{"compound": "MgCdZn2S4", "space_group": "P-42m", "system": "-1% biaxial strain in the (001) plane", "method": "r2SCAN meta-GGA", "lowest optical phonon at the zone centre (negative if imaginary) [cm⁻¹]": 69.91}
{"compound": "intermetallic Pd2AuCoSn4", "space_group": "P-3m1", "method": "MACE-MPA-0 (machine-learned potential)", "lowest optical phonon at the zone centre (negative if imaginary) [cm⁻¹]": 57.89}